crystal  symmetry  functional  G-modulus [GPa]  Young's modulus [GPa]
CdMg₉K₁₇OF₃₅  I4mm  r²SCAN+rVV10  29  75